DFT results

compound	symmetry	theory	remark	magnetic moment [μB per formula unit]
orthorhombic O12 Ti3 W2	No. 60	DFT-HSE06	-	0.00
orthorhombic Cd1 H2 O2	No. 36	r2SCAN+rVV10	-	0.00
Rb2PaTaSe6	P63mc	DFT-PBEsol	-	0.00
orthorhombic Ca2 O4 Ru1	No. 61	DFT-r2SCAN	-	0.00
Hf2AlGe3	Amm2	DFT-r2SCAN	-	0.00
rhombohedral K1 O2 Y1	No. 166	DFT-PBEsol	-	0.00
tetragonal Cd1 Pd2 Y2	No. 127	DFT-r2SCAN	-	0.00
monoclinic Br4 Cd1 Cu1	No. 14	r2SCAN+rVV10	-	0.00
tetragonal O5 S1 Ti1	No. 85	r2SCAN+U+rVV10	-	0.00
tetragonal Fe2 Ni9 Pt1	No. 123	DFT-PBEsol	another spin order may be lower	11.32
Nb2WMn	P4/mmm	DFT-r2SCAN	-	0.00
tetragonal Co1 O4 Rh1 Zn1	No. 91	DFT-r2SCAN	other calculations of this phase find no net moment	4.00